First-principles data

With r²SCAN, we obtain for the 57Fe Mössbauer resonance in Cd2Fe3O8 (C2) a mean isomer shift against α-iron of 0.10 mm/s.